Simulation summary

We ran r2SCAN meta-GGA on Ti5ReOs4 (R-3m, no. 166) and found that its r2SCAN square-wire resistivity ρ (w = 8 nm, T = 300 K) is 23.3 μΩ-cm.